Computed values

monoclinic Ti8C3N2 [C2/m] was studied in r2SCAN+DMFT at 600 K with a fixed double counting, where its minimum of the magnetic-ion character at the VBM and at the CBM (DMFT, 0 if gapless or if the gap is set by a wide band) equals 0.00 %.
cubic Co2MnSn [Fm-3m] (double counting: fixed, bands: pbesol, kelvin: 600) was studied in PBEsol+DMFT at 600 K with a fixed double counting, where its minimum of the magnetic-ion character at the VBM and at the CBM (DMFT, 0 if gapless or if the gap is set by a wide band) equals 0.00 % and its DMFT average long-lived local moment per Mn atom equals 3.51 μ_B.